Simulation summary

* wurtzite gallium phosphide [P6₃mc]: DFT-r2SCAN one-dimensional rms displacement of Ga atoms at 0 K 0.042 Å, one-dimensional rms displacement of P atoms at 0 K 0.046 Å
* HfMnSi [Pnma]: DFT-r2SCAN one-dimensional rms displacement of Hf atoms at 0 K 0.029 Å, one-dimensional rms displacement of Mn atoms at 0 K 0.039 Å, one-dimensional rms displacement of Si atoms at 0 K 0.045 Å